{"formula": "MgMnSn4", "sg": "I4/mcm", "xc": "r²SCAN", "absolute local spin moment on Mn including SOC [Bohr magnetons]": 3.64}